Within r²SCAN+rVV10 shifted to the HSE06 gap, CsSbH2Cl8 in P-1 is found to have a n (λ = 589 nm, E at 34° to b) of 1.77, an index of refraction at 31° to the a-axis for a wavelength of 589 nm of 1.78 and a principal index of refraction at λ = 589 nm with vibration direction 28° from c of 1.82.

KMgSbCl6 (11-20) in P312 (6.7 Å film) was studied in r²SCAN+D3(BJ), where its surface energy equals 0.21 J m⁻².

Within DFT (r2SCAN), Cd3Pb2Sn3S8 in Pmm2 is found to have an average volume per atom of 23.6 A^3/atom.

Within DFT (r2SCAN), ScTaPt4 in C2/m is found to have an Im ε_inter at ħω = 3 eV of 17 and an Im ε_inter at ħω = 5 eV of 12.

Within r²SCAN+rVV10, a V (110) coating on MnP-type PtSi (011) is found to have an interfacial separation of 1.73 Å.

Within DFT (r2SCAN), NbIrAl in P-62m is found to have a Nb 4d PDOS at EF (states/eV/Nb atom) of 0.64, an Ir 5d PDOS at EF (states/eV/Ir atom) of 0.32 and an Al 3p PDOS at EF (states/eV/Al atom) of 0.20.

Ca2SiSe4 in Pnma was studied in r²SCAN+rVV10 and r²SCAN, where its Fröhlich polaron constant α of conduction electrons equals 1.80, its Eb (electron polaron) equals 59 meV and its electron-polaron mass m_pol equals 1.4 m_e.

Ba3Al3Ge2SbO14 in P321 was studied in r²SCAN-L, where its average electron effective mass equals 0.45 m_e.

Within r²SCAN with HSE06 band edges, nitrogen replacing oxygen in Ruddlesden-Popper Sr2HfO4 (site 4c at 0 0.5 0) (remark: further charges may be stable; The perfect crystal gains by a distortion that a defect or a carrier set off in another calculation, so it is probably unstable at 0 K, and these numbers are for the undistorted form) is found to have a zero-phonon transition energy for electron capture by the q = 0 defect of 3.29 eV, a relaxation energy for electron capture in charge state 0 of 1.68 eV, a mean phonon energy ħω for electron capture at q = 0 of 43 meV, a luminescence band maximum for radiative capture of an electron by the defect with charge 0 of 1.61 eV and an emission bandwidth at 300 K for electron capture by a center of charge 0 of 0.77 eV.

Within r²SCAN+rVV10, F-43m YPtSb (110) deposited on Pnma LaGaO3 (100) is found to have a work of separation of 1.44 J m⁻², a shortest nearest-neighbour distance across the interface of 2.08 Å and a dipole potential step across the interface of -0.308 eV.

I4/mcm Mo5Si3 (110) deposited on Fm-3m BaS (100) was studied in r²SCAN+rVV10, where its shortest nearest-neighbour distance across the interface equals 2.57 Å and its dipole potential step across the interface equals 2.44 eV.

Li2Al2CrSbO8 in Cm was studied in r²SCAN+U, where its average electron effective mass equals 0.71 m_e.

La2Au4Ga3Ge in P-4m2 was studied in DFT (r2SCAN), where its bulk resistivity times mean free path along the axis where the product is largest equals 24.2 ×10⁻¹⁶ Ω m².

Au5Cu3 in I4mm was studied in EAM (force field) (remark: without LO-TO splitting), where its ω_max(Γ) equals 189 cm^-1.

Nb4Co4Si7 in I4/mmm was studied in DFT (r2SCAN), where its G equals 139 GPa, its Young's modulus equals 347 GPa, its transverse contraction ratio equals 0.25, its volumetric mass density equals 6.92 g/cm^3, its bulk modulus B equals 227 GPa and its universal elastic anisotropy index equals 0.04.

Within hybrid DFT (HSE06), AcScTeO6 in P312 (+1% uniaxial strain along [0001]) is found to have a lowest zone-centre optic mode frequency (negative when imaginary) of 103.3 cm^-1.